Simulation summary

Crystal  Symmetry  Functional  Result
TiV  Imma  PBEsol  unit cell volume (8 atoms) 118.0 Å³
Cs3MnO3  P-1  r2SCAN  cell volume 329.8 Å³; number of formula units Z 2
TiSiO4 (titanium orthosilicate)  P2  PBEsol  unit cell volume (Z = 3) 294.9 Å³; volume per atom 16.38 Å³
Tc2H  P-31m  LDA  cell volume V 88.20 Å³; number of atoms in the cell 9
KCuO  F-43m  r2SCAN  unit-cell volume (12 atoms) 192.7 Å³
layered lithium chromium oxide  R-3m  HSE06  unit cell volume (hexagonal axes, Z = 3) 104.0 Å³
Pd2Cu2Ag3  Cm  EAM (force field)  unit cell volume (Z = 2) 210.4 Å³
Mn3Fe2Co6Ge  Imm2  r2SCAN  unit-cell volume 276.2 Å³; number of formula units Z 2; volume per atom 11.51 Å³
Pb2ZrTiO6  Pmm2  PBEsol  cell volume V (10 atoms) 135.9 Å³; volume per atom 13.59 Å³
ScBeB  P63/mmc  r2SCAN  cell volume (Z = 2) 69.72 Å³
La4CoO8  Cmmm  r2SCAN+U  conventional cell volume 358.5 Å³; number of formula units Z 2
LaPdSi  I41md  OFR2  conventional cell volume 262.5 Å³; number of formula units Z 4; volume per atom 21.88 Å³